First-principles data

r2SCAN run on Ga3Ag4MgCa2 (P-4m2) finished: unit cell volume = 211.1 Å³, number of atoms in the cell = 10
optB88-vdW run on In2Rh (I4/mcm) finished: unit cell volume = 249.5 Å³, number of atoms in the cell = 12, volume per atom = 20.79 Å³
SevenNet-l3i5 (machine-learned potential) run on CSi3 (P3m1) (remark: doubtful: it relaxed to a cell whose proportions differ from the given one's by over 8%) finished: unit cell volume (12 atoms) = 172.8 Å³
HSE06 run on La3As2Bi (P-3m1) finished: unit cell volume (6 atoms) = 190.1 Å³
rev-vdW-DF2 run on antiperovskite InSc3C (Pm-3m) finished: unit cell volume (Z = 1) = 92.86 Å³
PET-OMat-S (machine-learned potential) run on ZnNi3CuHf (R3m) finished: unit cell volume (hexagonal axes, 18 atoms) = 233.8 Å³
MACE-MPA-0 (machine-learned potential) run on YInSTe (R3m) finished: unit cell volume (hexagonal axes, Z = 3) = 374.7 Å³
LDA run on CuScSi (P63/mmc) finished: unit cell volume = 90.27 Å³, number of formula units Z = 2
PET-OMAD-S (machine-learned potential) run on Hf2ZrScNb4 (Cm) finished: unit cell volume = 941.6 Å³, number of atoms in the cell = 48
CHGNet 0.3.0 (machine-learned potential) run on germanium (Ge) finished: unit cell volume = 190.9 Å³, number of atoms in the cell = 8
PBEsol run on CsNC (Amm2) finished: unit cell volume = 147.2 Å³, number of formula units Z = 2
r2SCAN run on Pt3PdHf4 (Pm) finished: unit cell volume (Z = 1) = 148.9 Å³
r2SCAN run on ZrNiAu (I4mm) finished: unit cell volume = 99.30 Å³, number of atoms in the cell = 6
rVV10 run on PbMg2I6 (C2/m) finished: unit cell volume = 681.5 Å³, number of atoms in the cell = 18
PET-OMAD-S (machine-learned potential) run on Al2Ga4PSb5 (P3m1) finished: unit cell volume (Z = 1) = 325.2 Å³
PBEsol run on CdNiTi (P-62m) finished: unit cell volume = 134.1 Å³, number of formula units Z = 3